DFT results

crystal & symmetry & system & method & remark & paramagnetic PF (DMFT, 600 K) [μW/(cm K²)] & κe(600 K) from paramagnetic DMFT [W/m-K] \\
\hline
Ba2Sr2NiCrOs2O12 & R-3m & double counting: following, bands: r2scan, kelvin: 600 & r²SCAN+DMFT at 600 K & with mostly assumed scattering & 0.9 & 6.1 \\